DFT results

At the r2SCAN level, Cs4AuSe (space group #141) shows a L* of 37, an a* value of -4, a CIE b* of -15 and a CIELAB chroma C* of 16. According to r2SCAN, TiCo4Rh (space group #216) has a L* of 80, an a* value of 5, a CIE b* of 1 and a CIELAB chroma C* of 6. At the r2SCAN level, VNi2Ru (space group P4/mmm) shows a L* of 86, an a* value of 0.00, a CIE b* of 2 and a CIELAB chroma C* of 2. At the r2SCAN level, Co2PtS4 (space group Fd-3m) shows a L* of 76, an a* value of -1 and a CIELAB chroma C* of 1. According to r2SCAN, Cu3Au3Ga2 (space group #155) has a L* of 88, an a* value of -1, a CIE b* of 6 and a CIELAB chroma C* of 6. According to r2SCAN, CaTiNbIr2 (space group #119) has a L* of 71, an a* value of -1, a CIE b* of 1 and a CIELAB chroma C* of 1. According to r2SCAN, Nb2Ru5B2Sb (space group P4/mbm) has a L* of 79, an a* value of -1, a CIE b* of 0.00 and a CIELAB chroma C* of 1. According to r2SCAN, AgGa8Al6 (space group #147) has a L* of 92, an a* value of 0.00, a CIE b* of 0.00 and a CIELAB chroma C* of 0.00. At the r2SCAN level, rock-salt yttrium phosphide shows a L* of 66, an a* value of 2, a CIE b* of 1 and a CIELAB chroma C* of 2. At the r2SCAN level, Heusler Fe2TiGa shows a L* of 78, an a* value of 2, a CIE b* of 6 and a CIELAB chroma C* of 6. At the r2SCAN level, PdAl3 (space group #62) shows a L* of 81, an a* value of 0.00, a CIE b* of -2 and a CIELAB chroma C* of 2. At the r2SCAN level, Sr3Ag9Al2 (space group Immm) shows a L* of 89, an a* value of -1, a CIE b* of 2 and a CIELAB chroma C* of 2. At the r2SCAN level, Heusler ScAu2Al shows a L* of 80, an a* value of 3, a CIE b* of 16 and a CIELAB chroma C* of 16. According to r2SCAN, HfRh6In5 (space group #65) has a L* of 75, an a* value of -1, a CIE b* of -1 and a CIELAB chroma C* of 1. At the r2SCAN level, Y4GaCTe (space group Cmcm) shows a L* of 72, an a* value of 3, a CIE b* of 8 and a CIELAB chroma C* of 8. At the r2SCAN level, Ca2AuN (space group Cmcm) shows a L* of 72, an a* value of 1, a CIE b* of -1 and a CIELAB chroma C* of 1. At the r2SCAN level, ScTa4Ru5 (space group #123) shows a L* of 76, an a* value of -1, a CIE b* of -4 and a CIELAB chroma C* of 5. At the r2SCAN level, Sc3Zr3RhTe2 (space group #189) shows a L* of 76, an a* value of 1, a CIE b* of 8 and a CIELAB chroma C* of 8. According to r2SCAN, W2Al (space group P-3m1) has a L* of 75, an a* value of -1, a CIE b* of -2 and a CIELAB chroma C* of 2. According to r2SCAN, LaCo2Ga2 (space group #139) has a L* of 78, an a* value of 4, a CIE b* of 10 and a CIELAB chroma C* of 10. At the r2SCAN level, MgRhCuAu (space group #216) shows a L* of 79, an a* value of 3, a CIE b* of 4 and a CIELAB chroma C* of 5. At the r2SCAN level, Pt3GaSi2 (space group #11) shows a L* of 76, an a* value of 1, a CIE b* of 2 and a CIELAB chroma C* of 2. According to r2SCAN, Cu3Si (tricopper silicide) (space group #65) has a L* of 87, an a* value of -1, a CIE b* of 2 and a CIELAB chroma C* of 3. According to r2SCAN, Ba2Zn3In5 (space group #115) has a L* of 81, an a* value of 2, a CIE b* of -1 and a CIELAB chroma C* of 2.